First-principles data

Compound	Space group	Method	σ_abs/V for a small spherical nanoparticle in water at λ = 400–700 nm [μm²/μm³]	σ_abs/V for a small spherical nanoparticle in water at λ = 700–1350 nm [μm²/μm³]
intermetallic Ca2Rh4ZnGa3	P-4m2	r2SCAN	21	5.2